Compound & Symmetry & Functional & Result \\
\hline
Zr2Nb2SnGe & Cmcm & PET-OMat-S (machine-learned potential) & unit cell volume 484.6 Å³; number of formula units Z 4; volume per atom 20.19 Å³ \\
K3Mo10O30 & C2/m & rVV10 & unit cell volume 1232 Å³; number of formula units Z 2 \\
GaAlO3 & Cm & SevenNet-0 (machine-learned potential) & unit cell volume 135.7 Å³; number of atoms in the cell 10 \\
Cr7N & P-1 & r2SCAN & unit cell volume (8 atoms) 99.36 Å³ \\
La2HfIn9 & P4/mmm & r2SCAN & unit cell volume (Z = 1) 304.7 Å³; volume per atom 25.39 Å³ \\
BaIrGe & P213 & r2SCAN & unit cell volume 308.8 Å³; number of formula units Z 4 \\
W(NH3)O3 & P1 & r²SCAN+rVV10 & unit cell volume 77.92 Å³; number of atoms in the cell 8 \\
Ta24Os5Ir3 & Im-3 & PBEsol & unit cell volume 1069 Å³; number of formula units Z 2 \\